crystal & space group & system & functional & remark & result \\
\hline
FeSc$_{2}$SiGe & #44 & - & r2SCAN+rVV10 & doubtful: it includes the strain energy of another functional's geometry & mixing enthalpy with respect to Immm FeSc$_{2}$Si$_{2}$ and Immm FeSc$_{2}$Ge$_{2}$ 30.29 meV atom⁻¹ \\
C$_{12}$H$_{10}$CoN$_{8}$ & #2 & - & r2SCAN+rVV10 & - & density-of-states mass of conduction electrons 14 m_0; conduction-band effective DOS at room temperature 1.3e+21 per cm³; energy separation to the next conduction band of the same spin 0.00 eV; hole eff. mass 12 m_0; in-plane effective mass of holes 8.3 m_0; m$_{h}$* (DOS) 9.4 m_0 \\
Ge2TeO6 & P-31m & - & r2SCAN+rVV10 & - & formation energy from the elements -1.54 eV per atom \\
3C-carborundum & - & substitutional Zn impurity at the Si site & the study of a defect (r2SCAN, against HSE06's band edges) & - & ΔH$_{f}$ of the defect at E$_{F}$ = E$_{VBM}$ + E$_{g}$/2 in its most favorable growth limit 4.00 eV \\